{"compound": "tetragonal CsAuCl₃ perovskite", "space_group": "I4/mmm, #139", "method": "B3LYP", "unit-cell volume [Å³]": 708.0, "number of atoms in the cell": 20}
{"compound": "Fe₃Co₄Ga intermetallic", "space_group": "P4/mmm, #123", "method": "HISS", "unit-cell volume [Å³]": 95.15, "number of atoms in the cell": 8}
{"compound": "Sc2InGaN4", "space_group": "Pmm2", "method": "MACE-MPA-0 (machine-learned potential)", "unit-cell volume [Å³]": 91.14, "number of atoms in the cell": 8}
{"compound": "Ce2TcSi3", "space_group": "P6/mmm", "method": "GGA-PBE", "unit-cell volume [Å³]": 238.9, "number of atoms in the cell": 12}
{"compound": "GeTe2", "space_group": "I4/mmm", "method": "rVV10", "unit-cell volume (12 atoms) [Å³]": 377.9}
{"compound": "B3 AlP", "method": "GFN1-xTB (tight binding)", "unit-cell volume (Z = 4) [Å³]": 172.0, "volume per atom [Å³]": 21.50}
{"compound": "In₂AlSbAs₂", "space_group": "P3m1, #156", "method": "GGA-PBEsol", "unit-cell volume (6 atoms) [Å³]": 170.3}
{"compound": "Sr₂AgOsO₆ (strontium silver osmium oxide)", "space_group": "P1̄, #2", "method": "r²SCAN", "unit-cell volume [Å³]": 275.4, "number of atoms in the cell": 20}
{"compound": "Fr₂Au₂SeS", "space_group": "Amm2, #38", "method": "GGA-PBEsol", "unit-cell volume [Å³]": 426.5, "number of formula units Z": 2, "volume per atom [Å³]": 35.54}
{"compound": "ScHfAu4", "space_group": "C2/m", "method": "r²SCAN", "unit-cell volume [Å³]": 219.6, "number of formula units Z": 2}
{"compound": "Ru2PtGa3", "space_group": "P4/mmm", "method": "DFT-LDA", "unit-cell volume [Å³]": 81.20, "number of formula units Z": 1}
{"compound": "Ac₃SbAsN", "space_group": "Pnma, #62", "method": "r2SCAN+rVV10", "unit-cell volume (Z = 4) [Å³]": 763.9}
{"compound": "Mg₂AgGaS₄ (magnesium silver gallium sulfide)", "space_group": "I4̄2m, #121", "method": "DFT-LDA", "unit-cell volume (16 atoms) [Å³]": 338.7}
{"compound": "GaBAl₄N₆", "space_group": "Cm, #8", "method": "r²SCAN", "unit-cell volume [Å³]": 233.8, "number of atoms in the cell": 24}
{"compound": "HfMnCo₂ intermetallic", "space_group": "Fm3̄m, #225", "method": "r²SCAN", "unit-cell volume [Å³]": 220.3, "number of atoms in the cell": 16, "volume per atom [Å³]": 13.77}
{"compound": "LaRh₃O₆ (lanthanum rhodium oxide)", "space_group": "Cmcm, #63", "method": "r²SCAN", "unit-cell volume [Å³]": 535.6, "number of atoms in the cell": 40}